Cu1 In1 Mg2 (#65) / DFT (LDA) / frequency of the lowest Γ-point optical mode (negative values denote imaginary frequencies) -62.29 cm⁻¹
TeS2 (R-3m), -2% biaxial strain in the (0001) plane / r2SCAN+D3(BJ) / frequency of the lowest Γ-point optical mode (negative values denote imaginary frequencies) 65.80 cm⁻¹
Pb5 S4 Te1 (#166), +2% biaxial strain in the (11-20) plane / PET-OMat-S (machine-learned potential) / frequency of the lowest Γ-point optical mode (negative values denote imaginary frequencies) -51.94 cm⁻¹
H1 W1 (#194), -1.5% biaxial strain in the (0001) plane / DFT (LDA) / frequency of the lowest Γ-point optical mode (negative values denote imaginary frequencies) 148.3 cm⁻¹
GeS2 (I-42d), +1.2% biaxial strain in the (110) plane / MACE-MPA-0 (machine-learned potential) / frequency of the lowest Γ-point optical mode (negative values denote imaginary frequencies) 83.05 cm⁻¹
As5 B1 Ga4 (#160), +0.5% uniaxial strain along [11-20] / DFT (PBEsol) / frequency of the lowest Γ-point optical mode (negative values denote imaginary frequencies) 45.36 cm⁻¹
Mg2YAs2 (P-3m1) / DFT (PBEsol) / frequency of the lowest Γ-point optical mode (negative values denote imaginary frequencies) 126.8 cm⁻¹
Al1 Ba2 Ga1 (#160) / rVV10 / frequency of the lowest Γ-point optical mode (negative values denote imaginary frequencies) 48.31 cm⁻¹
Ba1 Be1 Ca1 Sb2 (#36), +1.6% biaxial strain in the (100) plane / PET-OMat-S (machine-learned potential) / frequency of the lowest Γ-point optical mode (negative values denote imaginary frequencies) 51.23 cm⁻¹
BiNO2F6 (Cmmm) / SevenNet-l3i5+D3(BJ) (machine-learned potential) / frequency of the lowest Γ-point optical mode (negative values denote imaginary frequencies) -37.99 cm⁻¹
InGa2AsSb2 (P3m1), -4.5% biaxial strain in the (10-10) plane, other dimensions held / hybrid DFT (HSE06) / frequency of the lowest Γ-point optical mode (negative values denote imaginary frequencies) 28.14 cm⁻¹
Co5Pd (P-3m1) / PET-OMat-S (machine-learned potential) / frequency of the lowest Γ-point optical mode (negative values denote imaginary frequencies) 66.25 cm⁻¹
TiW (Fd-3m) / DFT (PBEsol) / frequency of the lowest Γ-point optical mode (negative values denote imaginary frequencies) 147.1 cm⁻¹
Ge1 O8 Si1 Ti2 (#119) / HISS / frequency of the lowest Γ-point optical mode (negative values denote imaginary frequencies) 116.8 cm⁻¹
Ag1 Au1 Br2 Cl2 (#2) / rVV10 / frequency of the lowest Γ-point optical mode (negative values denote imaginary frequencies) 26.57 cm⁻¹
Hg1 Te2 Zn1 (#160) / Stillinger-Weber (force field) / frequency of the lowest Γ-point optical mode (negative values denote imaginary frequencies) 28.99 cm⁻¹
O1 Sn1 (#31) / r2SCAN+rVV10 / frequency of the lowest Γ-point optical mode (negative values denote imaginary frequencies) 103.2 cm⁻¹
As1 B3 N2 (#119), +1.5% uniaxial strain along [110] / DFT (r2SCAN) / frequency of the lowest Γ-point optical mode (negative values denote imaginary frequencies) 273.1 cm⁻¹ / orientation-averaged phonon thermal conductivity at 300 K 78.70 W m-1 K-1 / κ_L perpendicular to c at 300 K 92.72 W m-1 K-1 / average κ_L at 300 K (isotopically pure) 81.66 W m-1 K-1
Ag2 Be1 S4 Si1 (#82) / DFT (r2SCAN) / frequency of the lowest Γ-point optical mode (negative values denote imaginary frequencies) 39.13 cm⁻¹ / orientation-averaged phonon thermal conductivity at 300 K 1.497 W m-1 K-1 / κ_L perpendicular to c at 300 K 1.587 W m-1 K-1 / κ_L along the c axis at 300 K 1.317 W m-1 K-1 / average κ_L at 300 K (isotopically pure) 1.503 W m-1 K-1
Ba1 Pt1 Si3 (#107), -1.5% biaxial strain in the (001) plane / DFT (r2SCAN) / frequency of the lowest Γ-point optical mode (negative values denote imaginary frequencies) 120.2 cm⁻¹
Cu2 S2 Se2 Sn1 Zn1 (#5) / DFT (r2SCAN) / frequency of the lowest Γ-point optical mode (negative values denote imaginary frequencies) 64.44 cm⁻¹
Cu3Ag (I4/mmm) / DFT (r2SCAN) / frequency of the lowest Γ-point optical mode (negative values denote imaginary frequencies) 120.1 cm⁻¹
N2 Sr1 Ta1 (#166) / DFT (PBEsol) / frequency of the lowest Γ-point optical mode (negative values denote imaginary frequencies) 110.5 cm⁻¹
Hf2VNbN4 (P3m1) / DFT (PBEsol) / frequency of the lowest Γ-point optical mode (negative values denote imaginary frequencies) 92.42 cm⁻¹ / basal-plane resistivity due to electron-phonon scattering at 300 K 61.67 μΩ cm / phonon contribution to the c-axis resistivity at 300 K 49.76 μΩ cm / e-ph coupling constant 0.486 / 300 K electron mean free path 3.377 nm